DFT results

* α-NaFeO2-type KBiS2, Bi_K: r²SCAN+rVV10 with HSE06 band edges (remark: further charges may be stable) transition level above valence band (+2/+1) 2.12 eV, transition level below conduction band (+2/+1) 0.02 eV, transition level above valence band (+1/0) 2.13 eV, transition level below conduction band (+1/0) 0.00 eV
* K5PS (P4/mmm, No. 123): evGW@r²SCAN computed smallest direct gap 1.947 eV
* LaYB2O6 (P-1, No. 2), temperature: 300: Boltzmann equation in PET-MAD, on a structure that the potential relaxed and DFT didn't share of the lattice thermal conductivity that is tunnelling between modes at 300 K by the Boltzmann equation in a learned potential 61.32 %, share of the heat-carrying phonons' scattering that is by four-phonon collisions at 300 K by the Boltzmann equation in a learned potential 11.9 %, free path beyond which half of the heat is carried at 300 K by the Boltzmann equation in a learned potential 1.4 nm, lattice thermal conductivity along a at 300 K by the Boltzmann equation in a learned potential 1.09 W/(m K), lattice thermal conductivity along b at 300 K by the Boltzmann equation in a learned potential 0.91 W/(m K), lattice thermal conductivity along c at 300 K by the Boltzmann equation in a learned potential 1.17 W/(m K)
* Sc2C (P-3m1, No. 164), calculated at 600 K: DFT (r2SCAN) median free path (heat carriers) 26 nm, median speed (heat carriers) 4.3 km/s, median lifetime (heat carriers) 5.7 ps